First-principles data

formula; symmetry; functional; abs(d_33) [pC/N]
KNa2PO4; Pmn2_1; r2SCAN, for one domain at 0 K; 10.2